Calculated properties

compound & space group & system & functional & result \\
\hline
monoclinic ZrO2 & - & Nb–vacancy complex (Nb_Zr–V_O) & r²SCAN & complex binding energy (isolated defects minus complex) for Nb_Zr^{1+} + V_O^{2+} -> (Nb_Zr–V_O)^{3+} -0.25 eV; complex binding energy (isolated defects minus complex) for Nb_Zr^{1+} + V_O^{1+} -> (Nb_Zr–V_O)^{2+} 0.20 eV; complex binding energy (isolated defects minus complex) for Nb_Zr^{0} + V_O^{1+} -> (Nb_Zr–V_O)^{1+} 0.54 eV; complex binding energy (isolated defects minus complex) for Nb_Zr^{0} + V_O^{0} -> (Nb_Zr–V_O)^{0} 0.61 eV; complex binding energy (isolated defects minus complex) for Nb_Zr^{1-} + V_O^{0} -> (Nb_Zr–V_O)^{1-} 0.50 eV; complex binding energy (isolated defects minus complex) for Nb_Zr^{1-} + V_O^{1-} -> (Nb_Zr–V_O)^{2-} 0.36 eV \\
diamond cubic Si & #227 & B–Te complex (B_Si–Te_Si) & HSE & complex binding energy (isolated defects minus complex) for p-type limit, EF = Ev 0.92 eV; complex binding energy (isolated defects minus complex) for EF = Ev + Eg/2 0.92 eV; complex binding energy (isolated defects minus complex) for n-type limit, EF = Ec 0.48 eV; complex binding energy (isolated defects minus complex) for neutral pair from neutral constituents 1.62 eV \\